Formula  Symmetry  Case  Functional  Result
Ba2CaLaSb2  Immm  -  r2SCAN+rVV10  ΔE_f -1.07 eV/atom
manganese hexafluorozirconate (MnZrF6)  R-3  -  r2SCAN+U  calculated minimum direct energy gap 4.74 eV
NbRe2  P-3m1  -  PBE  mean density of states in a window of roughly ±0.2 eV centred on E_F 0.795 states/eV per atom
D022 TaNi3  -  -  r²SCAN  theoretical density 12.35 g/cc; cohesive energy 5.82 eV/atom; electronic DOS g(E_F) 0.36 per eV per atom
Si2GeSn  Pmm2  +1.5% biaxial strain in the (001) plane  rev-vdW-DF2  minimum optical phonon frequency ω_min at the Γ point (imaginary modes negative) 75.55 cm-1
Y3Fe2  P6_3/m  -  MACE-MPA-0 (machine-learned potential)  ΔE_f 0.10 eV/atom
Ca3La2Pd2  C2/c  -  r²SCAN  ΔE_f -0.46 eV/atom
potassium aluminium molybdate (KAlMo2O8)  P-3m1  -  r²SCAN  atomic volume 15.6 Å3/atom